Calculated properties

| Formula | Symmetry | Functional | Long-wavelength limit of the optical refractive index n_∞ | Electronic dielectric constant | Optical constant n at 589 nm | Long-wavelength Δn | Birefringence Δn at 589 nm | Absorption threshold for vertical transitions at α = 1 μm⁻¹ [eV] |
|---|---|---|---|---|---|---|---|---|
| triclinic Cs2PSe5 | P-1, triclinic | r²SCAN+rVV10 shifted to the HSE06 gap | 2.24 | 5.01 | 2.44 | 0.265 | 0.342 | 2.45 |